DFT results

With PET-OMAD-S (machine-learned potential), we obtain for Pb₂MgS₂Se in P3̄m1 an entropy at 298.15 K of 247.92 J/(mol K).